DFT results

Crystal  Space group  Functional  Cell volume (12 atoms) [Å³]
AuIn2  Fm-3m, cubic  DFT-r2SCAN  284.3